{"formula": "Sn2ZnNa6", "sg": "C2/m", "xc": "SevenNet-l3i5 (machine-learned potential)", "unit-cell volume [Å³]": 523.0, "number of atoms in the cell": 18}
{"formula": "MoCoNiCu", "sg": "I-4m2", "xc": "EAM (force field)", "unit cell volume (Z = 2) [Å³]": 98.39}
{"formula": "half-Heusler ZrIrAs", "sg": "F-43m", "xc": "r2SCANh", "unit cell volume (12 atoms) [Å³]": 227.8}
{"formula": "AgNa2RbO2", "sg": "I4/mmm", "xc": "r2SCANh", "unit cell volume (Z = 2) [Å³]": 215.3}
{"formula": "Cd2PI", "sg": "R3m", "xc": "PET-OMat-S+D3(BJ) (machine-learned potential)", "unit cell volume (hexagonal axes, 12 atoms) [Å³]": 374.4, "volume per atom [Å³]": 31.20}
{"formula": "CuIrTi4", "sg": "P4/mmm", "xc": "SevenNet-l3i5 (machine-learned potential)", "cell volume V (6 atoms) [Å³]": 94.37, "volume per atom [Å³]": 15.73}
{"formula": "HfSiCSn", "sg": "Pmm2", "xc": "PET-OMAD-S (machine-learned potential)", "unit cell volume (Z = 1) [Å³]": 71.62, "volume per atom [Å³]": 17.91}
{"formula": "Ni2CuPt", "sg": "P4/mmm", "xc": "r²SCAN", "unit cell volume [Å³]": 48.29, "number of formula units Z": 1}
{"formula": "RuMo", "sg": "Pmma", "xc": "r²SCAN", "cell volume [Å³]": 58.24, "number of atoms in the cell": 4}
{"formula": "ZrTi2Ge", "sg": "P42/n", "xc": "r²SCAN", "unit cell volume (32 atoms) [Å³]": 593.0}
{"formula": "Al2Mn3Nb3", "sg": "R3m", "xc": "PET-OMat-S (machine-learned potential)", "unit-cell volume (hexagonal axes, Z = 3) [Å³]": 355.5}
{"formula": "scandium disilicide", "sg": "Cmcm", "xc": "PBEsol", "conventional cell volume [Å³]": 194.3, "number of formula units Z": 4}
{"formula": "GaInSc2Y2N6", "sg": "C2", "xc": "MACE-MPA-0 (machine-learned potential)", "unit-cell volume (24 atoms) [Å³]": 307.0}
{"formula": "Na2TlIrF8", "sg": "Cmmm", "xc": "r²SCAN", "cell volume V [Å³]": 344.4, "number of atoms in the cell": 24}
{"formula": "IrFe3Rb2As4", "sg": "C222", "xc": "r²SCAN", "remark": "doubtful", "volume of the conventional unit cell [Å³]": 450.7, "number of formula units Z": 2}
{"formula": "Sc3Ba7N2", "sg": "I4/mmm", "xc": "PBEsol", "unit-cell volume (24 atoms) [Å³]": 914.7}